{"compound": "NaCl-type neodymium nitride", "method": "SCAN", "unit cell volume [Å³]": 136.3, "number of atoms in the cell": 8}
{"compound": "AuPdTeO6", "space_group": "C2/c, monoclinic", "method": "r2SCAN", "unit cell volume [Å³]": 451.1, "number of formula units Z": 4}
{"compound": "MnMgGe2O6", "space_group": "C2/c, monoclinic", "method": "r2SCAN+U", "unit cell volume (40 atoms) [Å³]": 456.0}
{"compound": "carbon tetrafluoride phase II", "method": "SevenNet-0+D3(BJ) (machine-learned potential)", "unit cell volume [Å³]": 277.2, "number of formula units Z": 4}
{"compound": "Pt2AgGa", "space_group": "Fmmm", "method": "r2SCAN", "unit cell volume (Z = 4) [Å³]": 246.0}
{"compound": "Pt3CuO4", "space_group": "Pmna, orthorhombic", "method": "r2SCAN+rVV10", "unit cell volume [Å³]": 195.2, "number of atoms in the cell": 16}
{"compound": "α-cesium chloride", "method": "LDA", "unit cell volume (2 atoms) [Å³]": 62.28}
{"compound": "PdNbGe", "space_group": "P-62m, hexagonal", "method": "MS-PBEl", "unit cell volume [Å³]": 141.3, "number of atoms in the cell": 9}
{"compound": "In2Nb5Ta", "space_group": "I4/mmm, tetragonal", "method": "WC", "unit cell volume [Å³]": 293.8, "number of formula units Z": 2}
{"compound": "Zr4GeN2", "space_group": "Cmcm, orthorhombic", "method": "r2SCAN", "unit cell volume [Å³]": 436.0, "number of formula units Z": 4}
{"compound": "cubic Laves phase Mo2Zr", "method": "optB86b-vdW", "unit cell volume (24 atoms) [Å³]": 433.0, "volume per atom [Å³]": 18.04}
{"compound": "In3Zr2", "space_group": "Fdd2, orthorhombic", "method": "r2SCAN", "unit cell volume (Z = 8) [Å³]": 891.2}
{"compound": "PbCsH3", "space_group": "Pm-3m, cubic", "method": "r2SCAN", "unit cell volume [Å³]": 99.70, "number of atoms in the cell": 5}
{"compound": "WMo2N3", "space_group": "P63/mmc", "method": "r2SCAN", "unit cell volume [Å³]": 120.6, "number of atoms in the cell": 12}
{"compound": "PtSnWS6", "space_group": "P3m1, trigonal", "method": "r2SCAN+rVV10", "unit cell volume [Å³]": 180.9, "number of atoms in the cell": 9}
{"compound": "Hf2LiS4", "space_group": "C2/m, monoclinic", "method": "r2SCAN", "unit cell volume (14 atoms) [Å³]": 281.4}
{"compound": "WBSe3", "space_group": "P-3m1, trigonal", "method": "HSE06+D3", "unit cell volume (Z = 2) [Å³]": 174.8}
{"compound": "Zn2AuGaSe4", "space_group": "Amm2", "method": "r2SCAN", "unit cell volume [Å³]": 385.1, "number of formula units Z": 2}
{"compound": "cubic BaSnO3", "space_group": "Pm-3m", "method": "r2SCANh", "unit cell volume [Å³]": 69.85, "number of formula units Z": 1}
{"compound": "Cu6PtNi", "space_group": "P4/mmm, tetragonal", "method": "vdW-DF-cx", "unit cell volume [Å³]": 94.72, "number of formula units Z": 1, "volume per atom [Å³]": 11.84}
{"compound": "FeLiSe2", "space_group": "I-42d, tetragonal", "method": "r2SCAN+rVV10", "unit cell volume [Å³]": 362.2, "number of formula units Z": 4}
{"compound": "MgCdZn6O8", "space_group": "Imm2", "method": "MACE-MPA-0 (machine-learned potential)", "unit cell volume [Å³]": 432.8, "number of atoms in the cell": 32}
{"compound": "HfEuLi2F8", "space_group": "I-4, tetragonal", "method": "r2SCAN", "unit cell volume (24 atoms) [Å³]": 291.4}
{"compound": "CsNO3 (cesium nitrate)", "space_group": "R3m, rhombohedral", "method": "r2SCAN+rVV10", "unit cell volume (hexagonal axes, Z = 3) [Å³]": 267.6}